DFT results

When Ba2TaN3 (C2/c) (at 300 K) is calculated with r2SCAN, the median mean free path of heat-carrying phonons is 18 nm, the median vg of heat-carrying phonons is 2.0 km/s and the median lifetime of the phonons responsible for heat conduction is 9.1 ps.
We ran r²SCAN+U on Mn₁₅O₂₀Br₆ (Fm3̄m, #225) (evaluated at temperature T = 600 K) (remark: These force constants put the top of the spectrum at 667 cm⁻¹, where frozen waves give 708, so the fit is doubtful) and found that its median mean free path of heat-carrying phonons is 29 nm, its median vg of heat-carrying phonons is 3.2 km/s and its median lifetime of the phonons responsible for heat conduction is 9.3 ps.
When LiAgGa₂Te₄ (I4̄, #82) (evaluated at temperature T = 300 K) is calculated with r²SCAN+rVV10, the median mean free path of heat-carrying phonons is 70 nm, the median vg of heat-carrying phonons is 1.4 km/s and the median lifetime of the phonons responsible for heat conduction is 41 ps.
When FeGaRuO₆ (P3̄1c, #163) (evaluated at temperature T = 600 K) is calculated with r²SCAN+U, the median mean free path of heat-carrying phonons is 12 nm, the median vg of heat-carrying phonons is 3.5 km/s and the median lifetime of the phonons responsible for heat conduction is 2.5 ps.
When CaHf(BO₃)₂ (R3̄, #148) (evaluated at temperature T = 600 K) is calculated with r2SCAN, the median mean free path of heat-carrying phonons is 16 nm, the median vg of heat-carrying phonons is 3.0 km/s and the median lifetime of the phonons responsible for heat conduction is 5.2 ps.
When BiMg₂InO₆ (R3, #146) (evaluated at temperature T = 600 K) is calculated with r2SCAN, the median mean free path of heat-carrying phonons is 32 nm, the median vg of heat-carrying phonons is 3.2 km/s and the median lifetime of the phonons responsible for heat conduction is 9.5 ps.
We ran r2SCAN on AgCrZrS₄ (Imma, #74) (evaluated at temperature T = 300 K) and found that its median mean free path of heat-carrying phonons is 21 nm, its median vg of heat-carrying phonons is 2.2 km/s and its median lifetime of the phonons responsible for heat conduction is 11 ps.
When Ba₃Ga₃NbSi₂O₁₄ (P321, #150) (evaluated at temperature T = 300 K) is calculated with r2SCAN, the median mean free path of heat-carrying phonons is 35 nm, the median vg of heat-carrying phonons is 2.6 km/s and the median lifetime of the phonons responsible for heat conduction is 13 ps.